Computed values

According to r²SCAN, Np2N in P-3m1 has a field gradient Vzz (N) of -0.80 ×10²¹ V/m², a field gradient's asymmetry (N) of 0.00, a quadrupole coupling size (N) of 0.395 MHz and a highest NQR line (N) of 0.296 MHz.
According to r²SCAN, CaSc2Pd3 in P4/mmm has a shear modulus of 32.2 GPa, a Young's modulus of 86.2 GPa, a Poisson ratio of 0.34, a density of 6.49 g/cm³, a hydrostatic bulk modulus of 87.9 GPa and a universal anisotropy index of 0.06.
At the r²SCAN+U level, FeAlO3 in Pna21 shows a bulk modulus of 200 GPa.
According to r²SCAN, Th3Ge2 in P4/mbm has a shear modulus of 46.9 GPa, a Young's modulus of 119 GPa, a Poisson ratio of 0.27, a density of 10.5 g/cm³, a hydrostatic bulk modulus of 86.6 GPa and a universal anisotropy index of 0.36. In experiments on Th3Ge2 (P4/mbm), the density is 10.48 g/cm³ (tetragonal).
At the r²SCAN level, a (010)-oriented surface of Ag2MgGeS4 in Pmn21 (terminated by Ag2S2 over GeS, from the bulk band edges) shows a surface ionization energy of 5.76 eV.
According to r²SCAN, In4AlP4Sb in Imm2 (ε_[010] = +0.75%, uniaxial) (remark: without LO-TO splitting) has a top optical phonon of 391 cm-1.
According to r²SCAN, MgSeO3·2H2O in P21/c has a field gradient Vzz (Mg) of -0.97 ×10²¹ V/m², a field gradient's asymmetry (Mg) of 0.81, a quadrupole coupling size (Mg) of 4.67 MHz, a highest NQR line (Mg) of 1.27 MHz, a field gradient Vzz (Se) of -35.5 ×10²¹ V/m² and a field gradient's asymmetry (Se) of 0.08.
According to r²SCAN, a (10-10)-oriented surface of C14 WFe2 (terminated by half a plane of Fe over 2 Fe and W2Fe) has a tensile surface stress averaged over directions of 3.8 N/m.